Simulation summary

Q: What does r2SCAN+rVV10 give for tetragonal Cu2FeInTe4 (I-4, #82)?
A: The volume is 27.9 Å³ per atom.

Task: estimate the r2SCAN with HSE06 band edges result for manganese at the hafnium position in orthorhombic Hf2N2S (Immm, #71) (under the most favorable growth conditions for the defect) (remark: further charges may be stable).
Answer: formation energy with Fermi level at valence band top (charge 0) 2.47 eV, formation energy with Fermi level at valence band top (charge -1) 3.08 eV, formation energy with Fermi level at valence band top (charge -2) 5.06 eV and formation energy with Fermi level at valence band top (charge -3) 9.09 eV

Task: estimate the evGW@r2SCAN result for HfSi5C6 (R3) (+1.5% biaxial strain in the (0001) plane).
Answer: calculated band gap 2.35 eV

Task: estimate the r2SCAN+rVV10 result for tetragonal Ca3CuN2O (P4/mmm, #123).
Answer: formation energy -1.46 eV per atom

Q: What does DFT (r2SCAN) give for hexagonal Y3ZnIn3Ge2 (P-62m, #189)?
A: The quadrupole coupling size (Ge) is 47.2 MHz and the highest NQR line (Ge) is 7.87 MHz.

Task: estimate the DFT (r2SCAN) result for hexagonal Zr6IrSn2 (P-62m, #189) (remark: metallic, and in good metals electrons carry most of the heat).
Answer: bulk over shear modulus 2.17, longitudinal sound speed 4.84 km/s, transverse sound speed 2.58 km/s, mean sound speed 2.89 km/s, Debye temperature 307 K and minimum lattice thermal conductivity 0.71 W/(m K)

Task: estimate the a learned potential, Reuss's bound at 300 K, on a structure that the potential relaxed and DFT didn't result for cubic CoPdAl2 (Fm-3m, #225).
Answer: Reuss bulk modulus at 300 K by a learned potential 157.8 GPa

Task: estimate the r2SCAN+U result for tetragonal K2NaMnF6 (I4/mmm, #139).
Answer: Curie temperature 0.58 K, mean field temperature 1.2 K, Curie Weiss temperature 1.2 K, magnon bandwidth 0.60 meV, spin wave stiffness 0.41 meV Å² and exchange stiffness 0.00 pJ/m

Q: What does DFT (r2SCAN) give for monoclinic Cs2AgF8 (C2/m, #12)?
A: The other spins edge below the valence band top is 0.53 eV and the other spins edge above the conduction band bottom is 0.08 eV.

Q: What does rev-vdW-DF2 give for trigonal Mo2Se3Te (P3m1, #156)?
A: The electron effective mass is 0.56 electron masses.

Q: What does DFT (r2SCAN) give for orthorhombic InGaAsP (I212121, #24)?
A: The density is 5.003 g/cm³, the mean distance to the nearest neighbour is 2.447 Å, the lattice constant a is 5.790 Å, the lattice constant b is 5.794 Å, the lattice constant c is 11.49 Å and the mean distance from the P site to its 4 nearest neighbours is 2.477 Å.

Q: What does r2SCAN+D3(BJ) give for C14H24Sn2 (C2/m) (remark: doubtful: two programs disagree under rVV10)?
A: The electron effective mass is 2.34 electron masses.

Q: What does DFT-PBEsol give for Ir2Si (Fm-3m)?
A: The phonon-limited resistivity at 300 K is 7.3 μΩ cm.

Q: What does r2SCAN+U give for triclinic Ag2PbNpCl8 (P-1, #2)?
A: The mean Bader charge (Ag) is 0.61 e, the mean Bader charge (Pb) is 1.36 e, the mean Bader charge (Np) is 2.34 e and the mean Bader charge (Cl) is -0.61 e.

Task: estimate the rVV10 result for monoclinic ZrTe2Cl2 (C2/m, #12).
Answer: density of states within about 0.4 eV of the Fermi level 0.205 states/eV per atom and highest zone-centre vibration of the computed cell 268.9 cm⁻¹

Task: estimate the r2SCAN + SOC result for free carriers (electrons) in tetragonal NbV3O10 (P-4m2, #115).
Answer: highest power factor over relaxation time (300 K) 14 ×10¹⁰ W/(m K² s), highest power factor over relaxation time (600 K) 25 ×10¹⁰ W/(m K² s) and highest power factor over relaxation time (900 K) 34 ×10¹⁰ W/(m K² s)

Task: estimate the DFT (r2SCAN) result for tetragonal La8O8Te3Se (P4/mmm, #123).
Answer: elastic constant (C11) 158 GPa, elastic constant (C12) 38.2 GPa, elastic constant (C13) 39.8 GPa, elastic constant (C33) 109 GPa, elastic constant (C44) 8.1 GPa and elastic constant (C66) 51.8 GPa

Q: What does DFT (r2SCAN) give for hexagonal La6RuGe2 (P-62m, #189)?
A: The electrons per atom (filled shells, La 5d) is 2.2, the band centre from the Fermi level (filled shells, La 5d) is -1.70 eV, the electrons per atom (filled shells, La 4f) is 0.2, the band centre from the Fermi level (filled shells, La 4f) is -1.40 eV, the electrons per atom (filled shells, Ru 4d) is 7.3 and the band centre from the Fermi level (filled shells, Ru 4d) is -2.08 eV.

Task: estimate the DFT (r2SCAN) result for La2RhPd3Si4 (P-4m2).
Answer: unscreened plasma energy of free electrons 3.92 eV, least unscreened plasma energy over polarisations 1.90 eV, lowest plasmon 15.49 eV, plasmonic quality −ε1/ε2 at 633 nm 0.16, sunlight absorbed by an opaque piece 43 % and daylight through a 10 nm film 33 %

Task: estimate the r2SCAN+rVV10 with HSE06 band edges result for K2PtCl6(100) (Fm-3m)/CuInSe2(110) (I-42d), lattice match 2.
Answer: valence offset (film less substrate) -2.30 eV and conduction offset (film less substrate) -0.115 eV

Q: What does r2SCAN+rVV10 give for rhombohedral Rb3CePu3S8 (R-3m, #166)?
A: The field gradient Vzz (Rb) is -5.22 ×10²¹ V/m², the field gradient's asymmetry (Rb) is 0.50, the quadrupole coupling size (Rb) is 16.9 MHz and the highest NQR line (Rb) is 8.77 MHz.

Task: estimate the DFT (r2SCAN) result for orthorhombic AgGaTeS (I212121, #24) (remark: signs depend on the cell's orientation).
Answer: second-harmonic coefficient (d14) -38.8 pm/V

Q: What does HSE06 + SOC give for p-type transport in hexagonal K3ScSi2O7 (P63/mmc, #194)?
A: The Seebeck coefficient at 600 K (doping 1e+18 per cm³) is 694 μV/K, the Seebeck coefficient at 600 K (doping 1e+19 per cm³) is 496 μV/K, the Seebeck coefficient at 600 K (doping 1e+20 per cm³) is 299 μV/K and the Seebeck coefficient at 600 K (doping 1e+21 per cm³) is 127 μV/K.

Task: estimate the DFT (r2SCAN) result for LaPd2Si (Pnma).
Answer: resistivity times mean free path along worst axis 62.2 ×10⁻¹⁶ Ω m²